- MgCdSe2 (space group Pmc21): r2SCAN+rVV10 and r2SCAN k²_max (thickness-shear mode) 4.4 %, maximum effective transverse piezoelectric coefficient e31,f 0.38 C/m2, maximum piezoelectric energy-harvesting figure of merit (FOM) 1.9 GPa